{"formula": "BaSrSnO4", "sg": "Cmcm", "xc": "r2SCAN", "conventional cell volume [Å³]": 440.1, "number of atoms in the cell": 28}
{"formula": "ZrSe2 (zirconium diselenide)", "sg": "P-3m1", "xc": "GFN1-xTB (tight binding)", "remark": "doubtful: it relaxed to a cell whose proportions differ from the given one's by over 8%", "cell volume V (Z = 1) [Å³]": 73.27}
{"formula": "IrZn2Ge", "sg": "P63/mmc", "xc": "PBEsol", "volume of the conventional unit cell [Å³]": 122.2, "number of formula units Z": 2}
{"formula": "Nb3WRe", "sg": "Cmcm", "xc": "r2SCAN", "unit-cell volume [Å³]": 335.6, "number of atoms in the cell": 20}